DFT results

formula	symmetry	functional	¹²¹Sb Mössbauer quadrupole coupling [mm/s]
Rb2NaSbCl6	Fm-3m	r²SCAN+rVV10	0.00